According to PBE0, Cd(HF)(AsF6)2 (P2_1/c, #14) has a cell volume (Z = 4) of 960.8 Å³.

At the r2SCAN level, KBa2Au3 (P-3m1) shows a unit cell volume of 187.1 Å³, a number of atoms in the cell of 6 and a volume per atom of 31.18 Å³.

At the rev-vdW-DF2 level, Y4O4IBr3 (I4mm, #107) shows a cell volume V (24 atoms) of 511.6 Å³.

According to r2SCAN, VN (F-43m, #216) has a unit cell volume of 85.85 Å³, a number of formula units Z of 4 and a volume per atom of 10.73 Å³.

At the Stillinger-Weber (force field) level, CdHg2Se2Te (Cmc21) shows a cell volume V of 716.4 Å³ and a number of atoms in the cell of 24.

According to MACE-MPA-0 (machine-learned potential), AuCrS2 (R-3m) (remark: not the ground state) has a volume of the conventional unit cell (hexagonal axes, Z = 3) of 213.6 Å³ and a volume per atom of 17.80 Å³.

According to r2SCAN, KAlWO5 (C2/c, #15) has a unit cell volume of 422.7 Å³, a number of atoms in the cell of 32 and a volume per atom of 13.21 Å³.

According to rev-vdW-DF2, MgSn2O3 (P4mm) has a volume of the unit cell of 215.7 Å³, a number of atoms in the cell of 12 and a volume per atom of 17.97 Å³.